DFT results

Formula  Symmetry  Case  Theory  Result
LaIr₂Ga₅  Immm, no. 71  -  DFT-r2SCAN  shear modulus of elasticity 38.4 GPa; E 102 GPa; Poisson's ratio ν 0.33; theoretical density 9.79 g/cm3; K 98.6 GPa; universal anisotropy 0.41
CuSbTe  Pmn2₁, no. 31  -  the bands' velocities (r2SCAN, with PBEsol's spin-orbit correction)  plasma frequency (r2SCAN, with any SOC correction) 3.94 eV
DyCd₅  Cmmm, no. 65  -  DFT-r2SCAN  theoretical density 8.86 g/cm3; energy above the convex hull of competing phases 26 meV atom⁻¹; total DOS at the Fermi energy 0.41 per eV per atom
Ca₅Au₂/3C-SiC(001) stack  -  -  DFT-r2SCAN  specific interface energy γi 1.54 J m-2
Dy₅Ir₄Si₁₀  P4/mbm, no. 127  -  DFT-r2SCAN  ΔEf -0.96 eV/atom
Sr₃ZrO₅  P6̄m2, no. 187  -  DFT-r2SCAN  calculated band-gap energy 1.10 eV
Mo₄MgAl₁₉  C2, no. 5  distant dopant pair  r2SCAN+SOC  density of states within about 0.4 eV of the Fermi energy 0.212 states/eV per atom
BaLuCuFeO5  P4mm  -  r2SCAN+U and HSE06  electronic contribution to the dielectric constant 4.73; ionic part of the relative permittivity 13.1; index of refraction (n) 2.17; optical anisotropy Δn 0.150; normal-incidence reflectance below the band gap 0.137; electronic dipole polarizability 15.1 Å³ per formula unit